DFT results

r2SCAN gives orthorhombic intermetallic Fe5Pt6Cu (Cmmm) a Fe 3d projected DOS at the Fermi level (states/eV per Fe atom) of 0.58, a Pt 5d projected DOS at the Fermi level (states/eV per Pt atom) of 0.20 and a Cu 3d projected DOS at the Fermi level (states/eV per Cu atom) of 0.16.
r²SCAN+rVV10 predicts that orthorhombic NbNiSe5 (niobium nickel selenide) (Cmcm) has a Ni 3d projected DOS at the Fermi level (states/eV per Ni atom) of 0.20, a Nb 4d projected DOS at the Fermi level (states/eV per Nb atom) of 0.13 and a Se 4p projected DOS at the Fermi level (states/eV per Se atom) of 0.23.